Ba13Sn8Si6As22 (I-42m), samarium substitutional on tin, in the growth environment that most promotes this defect by r²SCAN+rVV10 with HSE06 band edges => formation energy with Fermi level at valence band top (charge +1) 1.03 eV, formation energy with Fermi level at valence band top (charge 0) 1.88 eV, formation energy with Fermi level at valence band top (charge -1) 2.88 eV
GdAg7GaV7F48 (Cm) by r²SCAN => formation energy -2.67 eV/atom
Zr5Co6Zn (Immm) by r²SCAN => field gradient Vzz (Zn) -0.62 ×10²¹ V/m², field gradient's asymmetry (Zn) 0.42, quadrupole coupling size (Zn) 1.84 MHz, highest NQR line (Zn) 0.535 MHz
InAlSe3 (Cmc2_1) by r²SCAN+rVV10 => bulk modulus 34 GPa
Rb4SSe (P4/mmm), (001) in-plane biaxial strain of +0.5% by vdW-DF-cx => lowest optical phonon at the zone centre (negative if imaginary) 48.38 cm⁻¹
Cs2NaFeF6 (Fm-3m) by r²SCAN+U => largest spin moment within a sphere 4.10 μB
Sr2CdTeO6 (P2_1/c) by r²SCAN => electron Frohlich coupling 1.97, electron polaron binding 109 meV, electron polaron mass 0.60 m_e, hole Frohlich coupling 5.52, mean longitudinal polar phonon 54 meV
CsCuSe (Cmcm), under uniaxial strain of +1.2% in the [100] direction by optPBE-vdW => volume 37.6 Å³/atom